CaHfPd2 [P4/mmm] / r2SCAN meta-GGA / principal EFG component V_zz at the Ca site -2.98 ×10²¹ V/m² / asymmetry parameter of the electric field gradient at Ca 0.00 / magnitude of the Ca quadrupole coupling constant 2.94 MHz / highest-frequency Ca NQR line 0.629 MHz / principal EFG component V_zz at the Hf site 10.9 ×10²¹ V/m² / asymmetry parameter of the electric field gradient at Hf 0.00
TiTa3N4 [Pm-3m] / r2SCAN meta-GGA / atomic volume 10.4 Å³ per atom
La8As3PTe4 [R-3m] / r²SCAN+rVV10 / width of the hyperbolic region 0.00 eV / average interband ε₂ between 800 and 2500 nm 5.1
Sr6Cu(CN2)2N3 [P21/c] / r2SCAN meta-GGA / ratio of bulk modulus to shear modulus 2.21 / v_l 4.90 km/s / speed of sound (transverse waves) 2.60 km/s / average sound speed v_avg 2.91 km/s / Debye temperature θ_D 334 K / κ_L,min 0.84 W/(m·K)
C9H20Cl4N4O2Si [P21] / r²SCAN+SOC / valence-band spin splitting 0.00 meV / spin splitting of the conduction band 0.00 meV
Bi2Sr3S4Te2 [R-3m], potassium incorporated on the strontium sublattice (site 2 of 2), 1 of 9 replaced / rVV10 (remark: doubtful: it relaxed to a cell whose proportions differ from the given one's by over 8%) / cell spin magnetic moment 0.547 Bohr magnetons / maximum spin magnetic moment on a single atom 0.119 Bohr magnetons
Ir4Ta3Ti [P4/mmm] / r2SCAN meta-GGA / electronic density of states N(E_F) with SO coupling 0.67 per eV per atom / cohesive energy including spin-orbit coupling 7.32 eV/atom
Pd2NbAl [P4/mmm] / r2SCAN meta-GGA / computed E_gap 0.00 eV
AlScZnMgS5 [P3m1], (01-12) facet / r2SCAN meta-GGA / surface energy per unit area 0.59 J m⁻²
Pb23ZnO24 [Amm2] / HSE06+D3 / computed E_gap 1.88 eV
Au8Al [I4/mmm] / r2SCAN meta-GGA / principal EFG component V_zz at the Al site 0.07 ×10²¹ V/m² / asymmetry parameter of the electric field gradient at Al 0.00 / magnitude of the Al quadrupole coupling constant 0.254 MHz / highest-frequency Al NQR line 0.076 MHz
Ag2Pt2La [I4/mmm] / r2SCAN meta-GGA / lightness in the CIE L*a*b* color space 75 / redness (a*) 0.00 / CIELAB b* 6 / C* 6